Cu4Au4Ge (space group I4/mmm, tetragonal), (001) surface plane, 5.7 Å film
functional: r²SCAN
surface energy per unit area: 1.08 J/m²

Zn16Si16Sb31P (space group C2, monoclinic), (111) surface plane
functional: r²SCAN
remark: may be polar
surface energy per unit area: 0.69 J/m²

Pt3Cr3Ti2 (space group Pmmm, orthorhombic), (010) surface plane
functional: r²SCAN
surface energy per unit area: 2.20 J/m²

Cu6I5Br (space group P3m1), (01-13) surface
functional: r²SCAN+rVV10
remark: perhaps lowered by a distortion
surface energy per unit area: 0.20 J/m²